At the r²SCAN level, Sc4Ni2PtZn [R-3m, rhombohedral] shows a volume scaling exponent of the magnetic moment of 5.63 and an incompressibility K of 112 GPa.
At the r²SCAN level, La6Pd2C [P21/c, monoclinic] shows a volume scaling exponent of the magnetic moment of 1.38 and an incompressibility K of 38.1 GPa.
At the r²SCAN level, RhPd2Pt2 [C2/m] shows a volume scaling exponent of the magnetic moment of 4.43 and an incompressibility K of 218 GPa.
At the r²SCAN level, MgVCoRu [F-43m] shows a volume scaling exponent of the magnetic moment of 9.53 and an incompressibility K of 166 GPa.
At the r²SCAN level, V5Sb [Cmmm] shows a volume scaling exponent of the magnetic moment of 13.8 and an incompressibility K of 146 GPa.
At the r²SCAN level, Y3Mg2Ni2 [Cmmm, orthorhombic] shows a volume scaling exponent of the magnetic moment of 0.58 and an incompressibility K of 56.3 GPa.
At the r²SCAN level, Hf3FeRu4 [P4/mmm] shows a volume scaling exponent of the magnetic moment of 0.41 and an incompressibility K of 210 GPa.
According to r²SCAN, rhombohedral Th2Fe7 [R-3m] has a volume scaling exponent of the magnetic moment of 0.81 and an incompressibility K of 115 GPa.
At the r²SCAN+rVV10 level, Ag2Cl13 [P-1, triclinic] shows a volume scaling exponent of the magnetic moment of 0.03 and an incompressibility K of 11.8 GPa.
According to r²SCAN, Mn2Rh6B [Fm-3m, cubic] has a volume scaling exponent of the magnetic moment of 0.47 and an incompressibility K of 215 GPa.
At the r²SCAN level, Ni2CoSi [P4/mmm] shows a volume scaling exponent of the magnetic moment of 1.89 and an incompressibility K of 231 GPa.
According to r²SCAN, Mn2Al3 [P-1, triclinic] has a volume scaling exponent of the magnetic moment of 1.14 and an incompressibility K of 95.7 GPa.
According to r²SCAN, orthorhombic barium vanadium sulfide [Cmc21, orthorhombic] has a volume scaling exponent of the magnetic moment of 0.26 and an incompressibility K of 29.2 GPa.
At the r²SCAN level, Sc4Ge2Sb [I-42d] shows a volume scaling exponent of the magnetic moment of 0.39 and an incompressibility K of 82.1 GPa.
At the r²SCAN level, Mg3MnIr2 [Fd-3m, cubic] shows a volume scaling exponent of the magnetic moment of 0.57 and an incompressibility K of 105 GPa.
According to r²SCAN+rVV10, Ta2NbTe2S4 [P3m1, trigonal] has a volume scaling exponent of the magnetic moment of 0.70 and an incompressibility K of 35.0 GPa.
According to r²SCAN, Y3Co6Al2 [Im-3m, cubic] has a volume scaling exponent of the magnetic moment of 1.17 and an incompressibility K of 101 GPa.
At the r²SCAN level, VFe2B4 [Immm, orthorhombic] shows a volume scaling exponent of the magnetic moment of 2.24 and an incompressibility K of 241 GPa.
At the r²SCAN level, LaY7Sc2 [Immm] shows a volume scaling exponent of the magnetic moment of 2.17 and an incompressibility K of 37.5 GPa.
According to r²SCAN, Co3Ni4Pd [C2/m, monoclinic] has a volume scaling exponent of the magnetic moment of 0.44 and an incompressibility K of 204 GPa.
According to r²SCAN, Co2Ta9Se6 [P-62m] has a volume scaling exponent of the magnetic moment of 1.56 and an incompressibility K of 117 GPa.
At the r²SCAN level, MnGaAl [Amm2] shows a volume scaling exponent of the magnetic moment of 1.51 and an incompressibility K of 90.2 GPa.
At the r²SCAN level, MgZrCoIr [F-43m, cubic] shows a volume scaling exponent of the magnetic moment of 1.86 and an incompressibility K of 146 GPa.
According to r²SCAN+rVV10, Ba2Ni2Zn [R-3m, rhombohedral] has a volume scaling exponent of the magnetic moment of -2.61 and an incompressibility K of 23.0 GPa.